Computed values

| Formula | Symmetry | System | Theory | Remark | Result | experimental value |
|---|---|---|---|---|---|---|
| Rh7Pt4Ga | P-1, #2 | - | r2SCAN | - | states at Fermi level with spin-orbit coupling 1.22 per eV per atom | - |
| monoclinic benzene (C6H6) | - | external pressure of 1.5 GPa | PET-OMAD-S+D3(BJ) (machine-learned potential) | without LO-TO splitting | highest zone-center phonon frequency 3104 cm⁻¹ | - |
| Pr3Sn | Pm-3m, #221 | - | r2SCAN | 4f moments left out | largest atomic moment 0.21 μB; magnetisation 0.00 T; size of the spin polarisation at Fermi level 0.00 % | - |
| InGa5PAs5 | P3m1 | - | r2SCAN | - | formation energy -0.4 eV per atom | - |
| La4Bi2AsSe | P2/m, #10 | - | r2SCAN+rVV10 | - | field gradient Vzz (As) -1.25 ×10²¹ V/m²; field gradient's asymmetry (As) 0.79; quadrupole coupling size (As) 9.41 MHz; highest NQR line (As) 5.17 MHz; field gradient Vzz (Se) -1.91 ×10²¹ V/m²; field gradient's asymmetry (Se) 0.66 | - |
| TiSn2NbSe8 | P3m1, #156 | lattice parameters set to TiSn2NbS8 values | LDA | - | density of states within about 0.4 eV of the Fermi level 0.342 states/eV per atom | - |
| BaMn2As2 | I4/mmm, #139 | - | r2SCAN+rVV10 | - | cohesive energy 4.05 eV per atom | - |
| MgB2GeO6 | R-3, #148 | - | HSE06 | - | calculated band gap 6.6 eV | - |
| Na3Ni2RuO6 | C2/m, #12 | - | r2SCAN+U | - | electron density of states mass 4.2 m_e; effective density of conduction states at 300 K 2.1e+20 per cm³; distance to the next conduction band of its spin 0.47 eV; hole mass 2.1 m_e; hole density of states mass 4.9 m_e; effective density of valence states at 300 K 2.8e+20 per cm³ | - |
| WFeSn | F-43m, #216 | - | r2SCAN | - | bulk modulus 203 GPa | - |
| TiNbCu | P2_1/m, #11 | - | r2SCAN | - | resistivity times mean free path along worst axis 18.5 ×10⁻¹⁶ Ω m²; spin polarisation of current -11 % | - |
| MgSO4 | I4_1/amd, #141 | - | r2SCAN | - | formation energy -2.0 eV per atom | MgSO4 (orthorhombic): formation enthalpy -1284.9 kJ/mol, or -2.2195 eV/atom (298 K) |
| NiTaO4 | P2/c, #13 | calculated at 300 K | r2SCAN+U | - | frequency below which heat is carried in 100 nm grains (50%) 87 cm-1; frequency below which heat is carried in 100 nm grains (90%) 305 cm-1 | - |
| CaAl2S4 | Fddd, #70 | - | r2SCAN | - | nearest neighbours (Al–S) 2.23 Å; nearest neighbours (Ca–S) 3.01 Å | - |
| Ag4InGa2 | Cmmm, #65 | - | r2SCAN | - | interband ε2 (3 eV) 8.6; interband ε2 (5 eV) 3.5 | - |
| K2Mg2Se2S | C2/m | - | r2SCAN+rVV10 | - | electrons per atom (filled shells, K 3p) 6.0; band centre from the valence band top (filled shells, K 3p) -13.00 eV; electrons per atom (filled shells, Se 4p) 5.4; band centre from the valence band top (filled shells, Se 4p) -1.45 eV; electrons per atom (filled shells, S 3p) 5.5; band centre from the valence band top (filled shells, S 3p) -1.05 eV | - |